Calculated properties

Task: estimate the r2SCAN result for Ag2IrO4 [C2/m, #12] (remark: the magnetic order is undecided).
Answer: net moment 0.82 μB/formula unit

Q: What does r2SCAN give for Mn3Os4Si [Im-3m, #229]?
A: The net moment is 9.02 μB/formula unit.

Q: What does r2SCAN give for tetragonal dysprosium niobate (remark: 4f moments left out)?
A: The net moment is 0.00 μB/formula unit.

Task: estimate the PBEsol result for VIrCoSn [F-43m, #216] (remark: another spin order may be lower).
Answer: net moment 2.96 μB/formula unit

Task: estimate the r2SCAN+rVV10 result for SrMg5P4 [P-3m1, #164].
Answer: net moment 0.00 μB/formula unit

Task: estimate the r2SCAN+rVV10 result for FeIn3Al8Sb12 [P1, #1].
Answer: net moment 0.00 μB/formula unit

Q: What does HSE06 give for MgBe2H6 [C2, #5]?
A: The net moment is 0.00 μB/formula unit.

Q: What does r2SCAN give for Ce3NpO8 [R-3m, #166] (remark: the magnetic order is undecided)?
A: The net moment is 3.0 μB/formula unit.